Q: What does DFT (PBEsol) give for Gd2C [R-3m] (-1% uniaxial strain along [0001])?
A: The mean atomic volume is 22.5 Å³/atom.

Task: estimate the r²SCAN+rVV10 result for a PtSi(011)/TiO2(101) (I41/amd) junction (remark: this method failed a lab check: work of separation).
Answer: work of separation 1.27 J/m2

Q: What does Meep, on r²SCAN+U give for VNb2O3 [P4/mmm, tetragonal]?
A: The wire grid polariser extinction ratio (ER) at 365 nm is 20.8 dB and the TM transmittance of the wire grid at 365 nm is 64 %.

Task: estimate the PET-MAD-S 1.6 (machine-learned potential) result for AgAuPdSr [I-4m2, tetragonal].
Answer: shear modulus (VRH average) 11.49 GPa, isotropic Young's modulus in the Voigt–Reuss–Hill (VRH) scheme 32.70 GPa, elastic constant C11 79.04 GPa, elastic constant C12 62.09 GPa, elastic constant C13 68.25 GPa and elastic constant C33 93.70 GPa

Q: What does r2SCAN meta-GGA give for ordered Ta3Ga0.5Al0.5 [R-3, rhombohedral]?
A: The colour parameter L* is 81, the CIE a* is -3, the b* value is 4 and the chroma (C*_ab) is 5.

Task: estimate the r²SCANh result for VO2F [C2/m].
Answer: formation energy from the elements -2.60 eV per atom

Task: estimate the r²SCAN+U result for GdVO3 [Pnma].
Answer: magnetic moment at the Gd site 6.84 μ_B and magnetic moment at the V site -1.52 μ_B

Q: What does HSE06 hybrid DFT give for TiGeSe [P4/nmm, tetragonal] (+0.5% uniaxial strain along [100])?
A: The calculated E_gap is 0.00 eV.

Q: What does r²SCAN+rVV10 give for a TiAl3(001)/Ir2Si(100) junction?
A: The work of separation is 5.81 J/m2, the shortest nearest-neighbor distance across the interface is 2.34 Å and the Φ(TiAl3) − Φ(Ir2Si) is -0.276 eV.

Task: estimate the DFT (PBEsol) result for MgPbSe2 [Cm, monoclinic].
Answer: formation energy from the elements -0.86 eV per atom

Task: estimate the RPA+ on r²SCAN's orbitals result for Sn migration by the interstitial mechanism in Ge (diamond-cubic, charge 0) (remark: The lowest form's or the saddle's largest moves, in the smaller cell and then in HSE06, add up to over 0.8 Å, so HSE06's value is less sure; r2SCAN's gap at that k-point is only 0.48 eV in one structure, and the RPA is unsure at small gaps).
Answer: energy barrier for migration in three dimensions 0.94 eV

Q: What does r2SCAN meta-GGA give for PrInO3 [Pnma] (remark: 4f levels left out)?
A: The convex hull distance ΔE_hull is 0.0 meV atom⁻¹ and the density ρ is 7.27 g/cc.